DFT results

Calculations on P2Ru2Sr (space group Fmmm) with PBEsol+DMFT yield a coefficient of the T-linear term in the electronic heat capacity of 4.095 mJ/(mol K²).

Calculations on GeNiP (space group Pmn21) with r²SCAN yield an E_hull of 60 meV/atom, a cohesive energy of 4.24 eV atom⁻¹, a N(EF) of 0.15 per eV per atom, a γ_band of 1.11 mJ/(mol K²) and a crystal density of 6.23 g/cm³.

Calculations on CoNbPt2 (space group Pmmn) with r²SCAN yield an E_hull of 0.0 meV/atom, a cohesive energy of 6.23 eV atom⁻¹, a N(EF) of 0.44 per eV per atom, a γ_band of 4.12 mJ/(mol K²), a crystal density of 15.29 g/cm³ and a spin-orbit-corrected formation energy per atom of -0.588 eV atom⁻¹.

Calculations on Ir2Nb3Ru (space group Cmmm) with r²SCAN yield an E_hull of 66 meV/atom, a cohesive energy of 7.08 eV atom⁻¹, a N(EF) of 0.85 per eV per atom, a γ_band of 12.06 mJ/(mol K²), a crystal density of 13.36 g/cm³ and a spin-orbit-corrected formation energy per atom of -0.444 eV atom⁻¹.

Calculations on Al3Co2Si (space group Fd-3m) with r²SCAN yield an E_hull of 0.0 meV/atom, a cohesive energy of 4.60 eV atom⁻¹, a N(EF) of 0.24 per eV per atom, a γ_band of 3.42 mJ/(mol K²) and a crystal density of 5.04 g/cm³.

Calculations on Sc6TcTl2 (space group P-62m) with r²SCAN yield an E_hull of 1 meV/atom, a cohesive energy of 4.16 eV atom⁻¹, a N(EF) of 0.87 per eV per atom, a γ_band of 18.36 mJ/(mol K²), a crystal density of 6.33 g/cm³ and a spin-orbit-corrected formation energy per atom of -0.348 eV atom⁻¹.

Calculations on La2MgO6Rh (space group P-1) with r²SCAN yield an E_hull of 9 meV/atom, a cohesive energy of 5.99 eV atom⁻¹, a N(EF) of 0.29 per eV per atom, a γ_band of 6.9 mJ/(mol K²) and a crystal density of 6.82 g/cm³.

With r²SCAN, we obtain for V2Ni6Cu (space group P42/mnm) an E_hull of 53 meV/atom, a cohesive energy of 4.72 eV atom⁻¹, a N(EF) of 0.88 per eV per atom, a γ_band of 18.54 mJ/(mol K²) and a crystal density of 8.73 g/cm³.